crystal & symmetry & functional & remark & result \\
\hline
Cd2Sn2SbP3 & C2 & HSE06+SOC & - & S (undoped, 600 K) -463 μV/K; S (undoped, 900 K) -296 μV/K \\
trigonal As2 Be2 Ca1 & #164 & HSE06+SOC & - & Sa (undoped, 900 K) -129 μV/K; thermoelectric power of the undoped crystal parallel to the c axis at 600 K 810 μV/K; thermoelectric power of the undoped crystal parallel to the c axis at 900 K 575 μV/K \\
cubic H4 Mg1 Ni1 Yb1 & #198 & r2SCAN+SOC & The undoped crystal's own electrons and holes change the coefficient by 10 μV/K or more up to 10²⁰ per cm³ at 300 K, up to 10²¹ at 600 K and up to 10²¹ at 900 K, and the second set's often at heavier doping and lower temperature too. Those values, of which some even have their sign reversed, hang on the gap, and on giving electrons and holes the same relaxation time. r2SCAN usually makes a gap too narrow. HSE06 gives these bands a gap of 1.86 eV; The holes are so heavy that they may hop rather than move in bands, which the calculation assumes & S (undoped, 300 K) -678 μV/K; S (undoped, 600 K) -347 μV/K; S (undoped, 900 K) -235 μV/K \\
tetragonal Ag1 In3 Sb2 Te2 & #115 & r2SCAN+SOC & The undoped crystal's own electrons and holes change the coefficient by 10 μV/K or more up to 10¹⁹ per cm³ at 300 K, up to 10¹⁹ at 600 K and up to 10²⁰ at 900 K, and the second set's often at heavier doping and lower temperature too. Those values, of which some even have their sign reversed, hang on the gap, and on giving electrons and holes the same relaxation time. r2SCAN usually makes a gap too narrow. HSE06 gives these bands a gap of 0.27 eV & Sa (undoped, 600 K) -69 μV/K; Sa (undoped, 900 K) -83 μV/K; thermoelectric power of the undoped crystal parallel to the c axis at 300 K -68 μV/K; thermoelectric power of the undoped crystal parallel to the c axis at 600 K -77 μV/K; thermoelectric power of the undoped crystal parallel to the c axis at 900 K -101 μV/K \\
monoclinic Ba2 Mg2 Sb3 & #12 & r2SCAN+SOC & The undoped crystal's own electrons and holes change the coefficient by 10 μV/K or more up to 10¹⁸ per cm³ at 600 K and up to 10¹⁹ at 900 K, and the second set's often at heavier doping and lower temperature too. Those values hang on the gap, and on giving electrons and holes the same relaxation time. r2SCAN usually makes a gap too narrow. HSE06 gives these bands a gap of 0.68 eV & intrinsic thermopower along the most conductive direction at 300 K 93 μV/K; intrinsic thermopower along the most conductive direction at 600 K 74 μV/K; intrinsic thermopower along the most conductive direction at 900 K 78 μV/K; thermopower S at 300 K (undoped, direction of second-highest electrical conductivity) -232 μV/K; thermopower S at 600 K (undoped, direction of second-highest electrical conductivity) -68 μV/K \\
Ag2MgGeS4 & Pmn21 & r2SCAN+SOC & - & S (undoped, 900 K) -597 μV/K \\
AgIrS2 & P21/m & r2SCAN+SOC & The undoped crystal's own electrons and holes change the coefficient by 10 μV/K or more up to 10¹⁸ per cm³ at 900 K, and the second set's often at heavier doping and lower temperature too. Those values hang on the gap, and on giving electrons and holes the same relaxation time. r2SCAN usually makes a gap too narrow. HSE06 gives these bands a gap of 1.82 eV & S (undoped, 600 K) -401 μV/K; S (undoped, 900 K) -310 μV/K \\
tetragonal Cu1 Ga1 I4 & #82 & r2SCAN+SOC & - & Sa (undoped, 900 K) -357 μV/K; thermoelectric power of the undoped crystal parallel to the c axis at 900 K 373 μV/K \\
tetragonal Ag2 Be1 Ge1 Se4 & #82 & r2SCAN+SOC & The undoped crystal's own electrons and holes change the coefficient by 10 μV/K or more up to 10¹⁸ per cm³ at 900 K, and the second set's often at heavier doping and lower temperature too. Those values hang on the gap, and on giving electrons and holes the same relaxation time. r2SCAN usually makes a gap too narrow. HSE06 gives these bands a gap of 1.63 eV & Sa (undoped, 600 K) -639 μV/K; Sa (undoped, 900 K) -428 μV/K; thermoelectric power of the undoped crystal parallel to the c axis at 600 K -647 μV/K; thermoelectric power of the undoped crystal parallel to the c axis at 900 K -455 μV/K \\
hexagonal Na1 P1 Sr1 & #189 & r2SCAN+SOC & - & S (undoped, 900 K) -599 μV/K \\
orthorhombic O1 Si1 Sr3 & #62 & r2SCAN+SOC & The undoped crystal's own electrons and holes change the coefficient by 10 μV/K or more up to 10¹⁸ per cm³ at 600 K and up to 10¹⁹ at 900 K, and the second set's often at heavier doping and lower temperature too. Those values hang on the gap, and on giving electrons and holes the same relaxation time. r2SCAN usually makes a gap too narrow. HSE06 gives these bands a gap of 0.71 eV & S (undoped, 300 K) -66 μV/K; S (undoped, 600 K) 7 μV/K; S (undoped, 900 K) -1 μV/K \\
orthorhombic Er1 P1 Pd1 & #62 & r2SCAN+SOC & The undoped crystal's own electrons and holes change the coefficient by 10 μV/K or more up to 10¹⁹ per cm³ at 300 K, up to 10²⁰ at 600 K and up to 10²⁰ at 900 K, and the second set's often at heavier doping and lower temperature too. Those values, of which some even have their sign reversed, hang on the overlap, and on giving electrons and holes the same relaxation time. r2SCAN can close a real gap. In the DFT code and without spin-orbit coupling, HSE06 gives these bands no gap & Sa (undoped, 300 K) -146 μV/K; Sa (undoped, 600 K) -140 μV/K; Sa (undoped, 900 K) -129 μV/K; undoped b-axis Seebeck coefficient at 300 K -5 μV/K; undoped b-axis Seebeck coefficient at 600 K -1 μV/K; undoped b-axis Seebeck coefficient at 900 K -6 μV/K \\
orthorhombic Ir1 P1 Te1 & #61 & HSE06+SOC & - & S (undoped, 900 K) -120 μV/K \\
monoclinic Cu2 Hg1 Se2 Si1 Te2 & #5 & r2SCAN+SOC & The undoped crystal's own electrons and holes change the coefficient by 10 μV/K or more up to 10¹⁹ per cm³ at 600 K and up to 10²⁰ at 900 K, and the second set's often at heavier doping and lower temperature too. Those values, of which some even have their sign reversed, hang on the gap, and on giving electrons and holes the same relaxation time. r2SCAN usually makes a gap too narrow. HSE06 gives these bands a gap of 0.76 eV & intrinsic Seebeck coefficient along the least conductive principal axis at 300 K -362 μV/K; intrinsic Seebeck coefficient along the least conductive principal axis at 600 K -227 μV/K; intrinsic Seebeck coefficient along the least conductive principal axis at 900 K -112 μV/K \\
rhombohedral Bi8 Te9 & #166 & r2SCAN+SOC & The undoped crystal's own electrons and holes change the coefficient by 10 μV/K or more up to 10²⁰ per cm³ at 300 K, up to 10²⁰ at 600 K and up to 10²⁰ at 900 K, and the second set's often at heavier doping and lower temperature too. Those values, of which some even have their sign reversed, hang on the overlap, and on giving electrons and holes the same relaxation time. r2SCAN can close a real gap. HSE06 gives these bands no gap & Sa (undoped, 300 K) 37 μV/K; Sa (undoped, 600 K) -4 μV/K; Sa (undoped, 900 K) -34 μV/K \\
SrMg2As2 & P-3m1 & HSE06+SOC & - & Sa (undoped, 900 K) -538 μV/K; thermoelectric power of the undoped crystal parallel to the c axis at 900 K 447 μV/K \\